DFT results

ZnAl2O4 spinel in Fd-3m
functional: HSE06
volume of the unit cell (56 atoms): 527.5 Å³

Ge1 Sn1 in No. 194
functional: LDA
conventional cell volume: 91.90 Å³
number of atoms in the cell: 4

gallium antimonide
functional: PET-OMAD-S (machine-learned potential)
unit cell volume: 228.1 Å³
number of atoms in the cell: 8

PtSi in F-43m
functional: PET-OMat-S (machine-learned potential)
unit-cell volume: 159.5 Å³
number of formula units Z: 4
volume per atom: 19.94 Å³